compound	theory	result
Fm-3m KI(110) on P-4m2 AlInAs2(100) [zincblende (110)]	r²SCAN+rVV10	interfacial work of separation 0.31 J/m²; shortest interfacial contact distance 2.84 angstrom; interface dipole (ID) -2.06 eV
Na(110) on N-ended Ta2N(−12−11) (ε-Fe2N structure)	r²SCAN+rVV10	interfacial work of separation 1.07 J/m²; adhesion energy Wad (capped at twice the metal's surface energy) 0.53 J/m²; contact angle 0 °; vertical distance across the interface 1.73 angstrom
LaMg3 (111)/TiC (100)	r²SCAN+rVV10	interfacial work of separation 1.98 J/m²; shortest interfacial contact distance 2.07 angstrom; contact potential -1.26 eV
Fm-3m SnF3(100) on I4/mmm BaO2(001)	r²SCAN+rVV10	interfacial work of separation 0.366 J/m²; shortest interfacial contact distance 2.68 angstrom; interface dipole (ID) 0.579 eV